First-principles data

We ran the study of adsorption in HSE06 (starting from r²SCAN+rVV10's structures) on ScNbNi₂Sn₂(112̄0) surface in R3m, rhombohedral and found that its CO adsorption energy (HSE06) is -2.30 eV.

We ran the study of adsorption in HSE06 (starting from r²SCAN's structures) on kesterite-type copper zinc germanium sulfide(1 0 0) surface (slab: large) and found that its CO adsorption energy (HSE06) is -0.80 eV.